DFT results

GeP, neutral vacancy on the germanium sublattice (site 3 of 3) in a sheet, 36-atom cell, Ge-rich
functional: PBE
E_form: 1.6 eV